Calculated properties

| crystal | space group | system | functional | remark | result | observed |
|---|---|---|---|---|---|---|
| Zn₃Sr/hafnium oxide | - | - | DFT-r2SCAN | a learned potential made the glass; this method failed a lab check: effective work function on HfO₂ | effective work function (EWF) 3.245 eV | - |
| Cs₂LuInI₆ | P4/mmm, No. 123 | P4/mmm chemical order, 67% hetero-pairs | r²SCANh | - | calculated energy band gap 1.91 eV | - |
| Ce₄WO₁₀ | I4/m, No. 87 | - | r²SCAN+U | - | formation enthalpy -3.35 eV atom⁻¹ | - |
| SrAs | Immm, No. 71 | - | r²SCAN+rVV10 | - | closest As–As contact distance 2.49 Å; minimum Sr–As interatomic distance 3.13 Å | - |
| SmMgIn | P6̄2m, No. 189 | (112̄1) slab | DFT-r2SCAN | - | surface energy per unit area 1.06 J/m² | - |
| spinel Sn₃N₄ | Fd3̄m, No. 227 | - | HSE06, corrected for spin-orbit coupling | - | calculated smallest valence-to-conduction band separation at the same k-point 1.77 eV | band gap 1.55 eV (γ, spinel) |
| FeTiO₃ | P1, No. 1 | - | r²SCAN+U | - | phonon contribution to the Helmholtz free energy (T = 50 K) 67 meV per atom; phonon contribution to the Helmholtz free energy (T = 100 K) 66 meV per atom; phonon contribution to the Helmholtz free energy (T = 200 K) 59 meV per atom; phonon contribution to the Helmholtz free energy (T = 298 K) 44 meV per atom; phonon contribution to the Helmholtz free energy (T = 600 K) -37 meV per atom; phonon contribution to the Helmholtz free energy (T = 1000 K) -199 meV per atom | - |
| Co₂PtCu₄Al₃ | P3m1, No. 156 | neutral Pt antisite on the Al site (11-fold site), 30-atom simulation cell | DFT-r2SCAN | - | average displacement of first-nearest-neighbor atoms away from the defect site -0.020 Å; largest displacement of a host atom 0.203 Å | - |
| Pu | P63/mmc | - | DFT-r2SCAN | - | bandwidth of hyperbolic dispersion 0.00 eV; average imaginary part of the interband relative permittivity (800–2500 nm) 81 | - |
| SrLa3As4 | P2/c | - | r²SCAN+rVV10 | - | Sr 4d contribution to N(E_F) in states per eV per Sr atom 0.32; La 5d contribution to N(E_F) in states per eV per La atom 0.20; La 4f contribution to N(E_F) in states per eV per La atom 0.15; As 4s contribution to N(E_F) in states per eV per As atom 0.003; As 4p contribution to N(E_F) in states per eV per As atom 1.13 | - |
| SrZnNpO₅ | C2/c, No. 15 | - | r²SCAN+U | - | energy above hull (E_hull) 56 meV per atom; density ρ 6.39 g/cm^3 | - |
| Ba₃Sr₃Sb₂N₂ | P6₃/mmc, No. 194 | O substituting for Sb, Wyck. 2a, frac. coords. 0 0 0 | r²SCAN+rVV10 with HSE06 band edges | further charges may be stable | (+1/0) thermodynamic transition level above the valence band edge 0.82 eV; (+1/0) thermodynamic transition level below the conduction band edge 0.52 eV | - |